DFT results

- AlAs(001)–ScSn₂ interface: r²SCAN interface energy 0.16 J/m²
- ZnO(0001)–Ru interface: r²SCAN interface energy 2.53 J/m²
- In₂AsP(110)–MgY interface: r²SCAN interface energy -2.26 J/m²
- Cd₂SeTe(001)–Mg₂La interface: r²SCAN interface energy -2.10 J/m²
- Ga₂AsSb(110)–Gd₃Si₅ interface: r²SCAN interface energy -0.13 J/m²
- InP(001)–Cr₃Ge interface: r²SCAN interface energy 1.42 J/m²
- AlGaSb₂(110)–TaSi₂ interface: r²SCAN interface energy 1.60 J/m²
- Si(110)–TiPt₃ interface: r²SCAN interface energy -0.45 J/m²
- BeTe(110)–CoSi₂ interface: r²SCAN interface energy 1.68 J/m²
- MoAl5 on AlN(10-10): r²SCAN interface energy 1.76 J/m²
- CdS(101̄0)–Re interface: r²SCAN interface energy 1.26 J/m²
- CdSe(0001)–Na interface: r²SCAN interface energy -2.69 J/m²
- Si(111)–ErPt₃ interface: r²SCAN interface energy -0.07 J/m²
- Si(001)–TaNi₂Ga interface: r²SCAN interface energy 0.64 J/m²
- ZrGe2 on AlP(110): r²SCAN interface energy 0.76 J/m²
- AlN(0001̄)–Ti₄P₃ interface: r²SCAN interface energy 2.10 J/m²
- Ge(110)–Os interface: r²SCAN interface energy 1.85 J/m²
- V3Pt on Si(111): r²SCAN interface energy 0.36 J/m²
- GaAs(001)–Y₃Ge₅ interface: r²SCAN interface energy -0.236 J/m²
- AlN(0001̄)–Cr₃Si interface: r²SCAN interface energy 2.98 J/m²
- Tl on Ga2AsSb(001): r²SCAN interface energy 0.48 J/m²
- diamond(110)–Na interface: r²SCAN interface energy 4.51 J/m²
- 6H-SiC(0001)–VAu₂ interface: r²SCAN interface energy 1.14 J/m²
- Si(001)–WSi₂ interface, with Be segregation: r²SCAN interface energy 1.70 J/m²